Calculated properties

Formula & Symmetry & Method & Result \\
\hline
hexagonal YCo3Ni2 & P6/mmm & PBE & unit cell volume 82.32 Å³; number of atoms in the cell 6; volume per atom 13.72 Å³ \\
orthorhombic Li3H2F & Immm & r²SCAN & unit cell volume (12 atoms) 96.77 Å³; volume per atom 8.064 Å³ \\
orthorhombic WMo2 & Cmmm & r²SCAN & conventional cell volume 188.7 Å³; number of atoms in the cell 12 \\
tetragonal La2Ag4TlCd & P4/mmm & PBE & conventional cell volume (Z = 1) 193.2 Å³ \\